| compound | symmetry | case | theory | remark | result | observed |
|---|---|---|---|---|---|---|
| W₂Ir₅Pt | Amm2 | - | r²SCAN | - | mean Bader effective charge QB of W 1.35 e; mean Bader effective charge QB of Ir -0.43 e; mean Bader effective charge QB of Pt -0.54 e | - |
| I41/amd Mo2N(101) on P63/mmc LiNbO2(0001) | - | - | r2SCAN+rVV10 | - | shortest nearest-neighbor distance across the interface 2.29 angstrom; potential step due to the interface dipole 2.79 eV | - |
| hafnium disulphide (HfS₂) | Fd3̄m | - | r²SCAN | - | bulk-to-shear modulus ratio 1.44; P-wave velocity VP 3.99 km/s; S-wave velocity VS 2.39 km/s; average speed of sound 2.65 km/s; Debye temperature θD 276 K; κ_min 0.60 W m-1 K-1 | - |
| ZrTa₂Si | Cmcm | - | r²SCAN | metallic, and in good metals electrons carry most of the heat | bulk-to-shear modulus ratio 1.96; P-wave velocity VP 5.20 km/s; S-wave velocity VS 2.87 km/s; average speed of sound 3.20 km/s; Debye temperature θD 362 K; κ_min 0.88 W m-1 K-1 | - |
| Au3Zn2 | Immm | on the lattice of Au3Cu2 | SevenNet-0 (machine-learned potential) | doubtful: it relaxed to a cell whose proportions differ from the given one's by over 8% | lowest zone-center optical phonon frequency (negative if imaginary) 31.61 cm^-1 | - |
| BaLaBi | I4/mmm | - | r2SCAN+rVV10 | - | V/N 40 Å3/atom | - |
| Sr₂ZnS₃ | Pnma | substitutional Fe on the Zn site | r2SCAN with HSE06 band edges | - | no-phonon line energy for electron trapping by the defect in charge state +1 1.92 eV; Franck-Condon shift dFC for capture of an electron by a center of charge +1 0.46 eV; avg. phonon energy (e⁻ capture at q = +1) 32 meV; Huang–Rhys factor (lower bound) for electron capture in the +1 charge state 14.4; classical ΔEb for nonradiative electron capture at charge +1 1.15 eV; photoluminescence peak energy for radiative recombination of a conduction-band electron with the defect in charge state +1 1.46 eV | - |
| KGaSnSe₄ | I222 | - | r2SCAN+rVV10, corrected for spin-orbit coupling | - | theoretical smallest direct band-gap energy Eg,dir 1.98 eV | KGaSnSe4 (γ, cubic, Pa-3): band gap = 2.1 eV |
| junction between AlSb0.3125As0.6875 and AlSb0.5P0.5, (001) orientation, at the in-plane lattice constant of AlSb0.3125As0.6875 | - | - | HSE06 with spin–orbit coupling | - | band offset VBM(AlAs₀.₆₈₇₅Sb₀.₃₁₂₅) − VBM(AlP₀.₅Sb₀.₅) 0.017 eV; theoretical Eg(AlAs₀.₆₈₇₅Sb₀.₃₁₂₅) 1.599 eV; theoretical Eg(AlP₀.₅Sb₀.₅) 1.453 eV | - |
| Fe3PtN | Pm-3m | - | r²SCAN | - | Fe-projected mean phonon frequency 197 cm^-1; Pt-projected mean phonon frequency 96 cm^-1; N-projected mean phonon frequency 541 cm^-1 | - |
| TiMo₅Ga₂ | P4̄m2 | - | r²SCAN | - | Bader volume averaged over Ti sites 9.9 Å^3; Bader volume averaged over Mo sites 16.4 Å^3; Bader volume averaged over Ga sites 14.6 Å^3 | - |
| PbInBr₂F | Pmmn | - | HSE06 | - | theoretical smallest direct band-gap energy Eg,dir 3.05 eV; theoretical energy gap including spin-orbit interaction 2.62 eV; theoretical minimum vertical band gap in the presence of SOC 2.73 eV | - |
| SbO₂F | Cc | - | r2SCAN with HSE06 band edges | - | Fermi-level limit for hole doping measured upward from the top of the valence band 2.22 eV; n-type doping limit (E_CBM − EF) 0.19 eV | - |
| CdGa₂GeAs₄ | I4̄ | temperature: 300 | Boltzmann equation in PET-MAD, on a structure that the potential relaxed and DFT didn't | - | average lattice thermal conductivity at 300 K from the Boltzmann transport equation with a machine-learned potential 11.51 W m-1 K-1; largest principal value of the lattice thermal conductivity tensor at 300 K (machine learning interatomic potential, phonon BTE) 12.09 W m-1 K-1; Boltzmann-transport lattice thermal conductivity κl along the poorest-conducting direction at 300 K from a machine-learned force field 10.36 W m-1 K-1; anisotropy factor κ_lat(max)/κ_lat(min) at T = 300 K from the BTE with MLIP force constants 1.17; isotropic average of κl at 300 K in the absence of isotopic disorder (MLFF-based Boltzmann transport calculation) 11.72 W m-1 K-1; mean ratio of phonon linewidth to phonon frequency at 300 K from the Boltzmann equation with MLIP force constants 0.84 % | - |
| CsAmS2 | R-3m | - | r2SCAN+rVV10 | - | real dielectric function ε1(633 nm) 6.6; imaginary permittivity ε″ at 633 nm 1.4 | - |
| Zr₅TiZn₆ | Cmmm | - | r²SCAN | - | compression modulus 112 GPa | - |
| La₃NiSn₇ | Amm2 | - | r²SCAN | - | mean Bader effective charge QB of La 1.37 e; mean Bader effective charge QB of Ni -0.58 e; mean Bader effective charge QB of Sn -0.51 e | - |
| Y8BiAs3Te4 | R-3m | - | r2SCAN+rVV10 | - | ρλ along the worst axis 38.4 ×10⁻¹⁶ Ω m² | - |
| Cu₆SnWSe₈ | F4̄3m | (100) surface plane, top layer a half-occupied layer of Cu₂Sn, then 4 Se | r²SCAN | - | work function φ 5.0 eV | - |
| Ca₃La₂Pd₄ | P2₁/c | - | r²SCAN | - | NN Pd–Pd separation 2.77 angstrom; NN Ca–Pd separation 2.92 angstrom; NN La–Pd separation 3.03 angstrom | - |
| Eu₅Sn₃H | I4/mcm | - | r²SCAN | - | stiffness coefficient c11 78.8 GPa; stiffness coefficient c12 17.1 GPa; stiffness coefficient c13 25.0 GPa; stiffness coefficient c33 47.1 GPa; stiffness coefficient c44 30.6 GPa; stiffness coefficient c66 28.5 GPa | - |
| La5Ni2Si | I4/mcm | - | r²SCAN | - | Fermi-level density of states 0.73 per eV per atom | - |
| Na₂TiTeO₆ | R3 | - | r²SCAN | - | formation energy per atom -2.1 eV atom⁻¹ | - |
| HfCoGe₂Si₂ | R3m | - | AM05 | - | DOS within ~0.2 eV of EF 0.268 states/eV per atom | - |